Calculations on BaZr0.5Ti0.5O3/KNbO3 on SrSnO3(001) with a dielectric-dependent hybrid + SOC yield a hole barrier from the first layer into the second of -0.245 eV, a theoretical first layer's gap of 4.103 eV and a theoretical second layer's gap of 2.796 eV. With HSE06 + SOC, we obtain for In0.875Al0.125As0.375P0.625/ZnSe0.3125Te0.6875 on ZnSe0.3125Te0.6875(110) a hole barrier from the first layer into the second of -0.049 eV, a theoretical first layer's gap of 1.121 eV and a theoretical second layer's gap of 1.864 eV. Calculations on the junction between yttrium scandate and lead titanate, strained to PbTiO3 (001) with a dielectric-dependent hybrid + SOC yield a hole barrier from the first layer into the second of -1.116 eV, a theoretical first layer's gap of 6.743 eV and a theoretical second layer's gap of 2.467 eV. Calculations on the junction between Zn0.125Cd0.875S0.875Te0.125 and InAs1−xPx (x = 0.875), strained to InP (110) with HSE06 + SOC yield a hole barrier from the first layer into the second of -0.571 eV, a theoretical first layer's gap of 1.690 eV and a theoretical second layer's gap of 1.244 eV. Calculations on MgS/GaAs0.8125Sb0.1875 on GaAs(110) with HSE06 + SOC yield a hole barrier from the first layer into the second of -2.993 eV, a theoretical first layer's gap of 4.532 eV and a theoretical second layer's gap of 1.042 eV. With a dielectric-dependent hybrid + SOC, we obtain for AgNbO3/SrSn0.5Ti0.5O3 on KTaO3(001) a hole barrier from the first layer into the second of 1.123 eV, a theoretical first layer's gap of 2.241 eV and a theoretical second layer's gap of 5.191 eV. Calculations on GaN/Al0.125Ga0.875N on AlN(0001) with HSE06 + SOC (remark: this method failed a lab check: barrier for holes) yield a hole barrier from the first layer into the second of 0.114 eV. With HSE06 + SOC, we obtain for the junction between InxAl1−xP (x = 0.5625) and germanium, strained to Ge (110) a hole barrier from the first layer into the second of -1.25 eV, a theoretical first layer's gap of 2.10 eV and a theoretical second layer's gap of 0.716 eV. In the lab, the interface of GaAs with ZnSe shows a valence band offset of 0.96 eV (GaAs's edge is the higher, (110) face, crystalline ZnSe deposited on hot GaAs(110), photoemission). With HSE06 + SOC, we obtain for ZnSe/GaAs on GaAs(110) a hole barrier from the first layer into the second of -0.956 eV, a theoretical first layer's gap of 2.32 eV and a theoretical second layer's gap of 1.30 eV. Calculations on the junction between β-AlxIn1−xGaO3 (x = 0.5) and β-(AlxIn1−x)2O3 (x = 0.75), strained to β-Al0.5In0.5GaO3 (−201) with a dielectric-dependent hybrid + SOC (remark: this method failed a lab check: barrier for holes) yield a hole barrier from the first layer into the second of 0.506 eV. With a dielectric-dependent hybrid + SOC, we obtain for the junction between β-Ga2O3 and β-AlInxGa1−xO3 (x = 0.5), strained to β-In0.25Ga1.75O3 (−201) (remark: this method failed a lab check: barrier for holes) a hole barrier from the first layer into the second of -0.120 eV. Calculations on the junction between β-AlGaO3 and β-AlxIn1−xGaO3 (x = 0.5), strained to β-Ga2O3 (001) with a dielectric-dependent hybrid + SOC (remark: this method failed a lab check: barrier for holes) yield a hole barrier from the first layer into the second of -0.305 eV. With HSE06 + SOC, we obtain for the junction between AlxGa1−xN (x = 0.75) and AlxGa1−xN (x = 0.0625), strained to AlN (0001) (remark: this method failed a lab check: barrier for holes) a hole barrier from the first layer into the second of -0.702 eV. Calculations on the junction between germanium and MgS1−xSex (x = 0.0625), strained to Ge (110) with HSE06 + SOC yield a hole barrier from the first layer into the second of 3.151 eV, a theoretical first layer's gap of 0.716 eV and a theoretical second layer's gap of 4.342 eV. Calculations on the junction between β-(AlxGa1−x)2O3 (x = 0.75) and β-Ga2O3, strained to β-Al0.75Ga1.25O3 (010) with a dielectric-dependent hybrid + SOC (remark: this method failed a lab check: barrier for holes) yield a hole barrier from the first layer into the second of -0.138 eV. With HSE06 + SOC, we obtain for the junction between Al0.4375Ga0.5625As0.4375P0.5625 and In0.1875Al0.8125As0.4375P0.5625, strained to GaAs (001) a hole barrier from the first layer into the second of 0.294 eV, a theoretical first layer's gap of 1.841 eV and a theoretical second layer's gap of 2.006 eV. With a dielectric-dependent hybrid + SOC, we obtain for the junction between β-(AlxGa1−x)2O3 (x = 0.75) and β-Al0.5In0.25Ga1.25O3, strained to β-Al0.5Ga1.5O3 (010) (remark: this method failed a lab check: barrier for holes) a hole barrier from the first layer into the second of -0.262 eV. Calculations on the junction between strontium germanate and sodium tantalate, strained to SrGeO3 (001) with a dielectric-dependent hybrid + SOC yield a hole barrier from the first layer into the second of 0.405 eV, a theoretical first layer's gap of 2.57 eV and a theoretical second layer's gap of 4.48 eV. Calculations on LaScO3/SrHfO3 on PbSnO3(001) with a dielectric-dependent hybrid + SOC yield a hole barrier from the first layer into the second of 0.498 eV, a theoretical first layer's gap of 6.150 eV and a theoretical second layer's gap of 6.425 eV. Calculations on the junction between β-Al1.5In0.25Ga0.25O3 and β-AlInxGa1−xO3 (x = 0.5), strained to β-AlIn0.5Ga0.5O3 (010) with a dielectric-dependent hybrid + SOC (remark: this method failed a lab check: barrier for holes) yield a hole barrier from the first layer into the second of -0.109 eV. Calculations on the junction between indium arsenide and Zn0.5Cd0.5Se0.25Te0.75, strained to InAs (110) with HSE06 + SOC yield a hole barrier from the first layer into the second of 0.149 eV, a theoretical first layer's gap of 0.300 eV and a theoretical second layer's gap of 1.43 eV. Calculations on the junction between CdS1−xTex (x = 0.3125) and AlxGa1−xSb (x = 0.375), strained to GaSb (110) with HSE06 + SOC yield a hole barrier from the first layer into the second of -1.145 eV, a theoretical first layer's gap of 1.258 eV and a theoretical second layer's gap of 1.047 eV. With a dielectric-dependent hybrid + SOC, we obtain for KNbO3/PbSnO3 on PbSnO3(001) a hole barrier from the first layer into the second of -0.321 eV, a theoretical first layer's gap of 2.748 eV and a theoretical second layer's gap of 3.003 eV. Calculations on Zn0.0625Mg0.9375S/Ge on GaAs(110) with HSE06 + SOC yield a hole barrier from the first layer into the second of -3.188 eV, a theoretical first layer's gap of 4.372 eV and a theoretical second layer's gap of 0.711 eV.